Calculated properties

| formula | symmetry | method | total magnetic moment per atom [μB per atom] |
|---|---|---|---|
| willemite (Zn2SiO4) | - | HSE06 | 0.0 |
| rhombohedral Na4LaCe3S8 | R-3m | r2SCAN | 0.1 |